Computed values

YBiO3 [C2/m], electrons by HSE06+SOC => Seebeck coefficient at 900 K and a carrier concentration of 1e+18 cm⁻³ -690 μV K⁻¹, Seebeck coefficient at 900 K and a carrier concentration of 1e+19 cm⁻³ -492 μV K⁻¹, Seebeck coefficient at 900 K and a carrier concentration of 1e+20 cm⁻³ -297 μV K⁻¹, Seebeck coefficient at 900 K and a carrier concentration of 1e+21 cm⁻³ -129 μV K⁻¹
CaLaMgO₆Sb [Pc, monoclinic] by DFT-HSE06 => theoretical band gap E_g 5.7 eV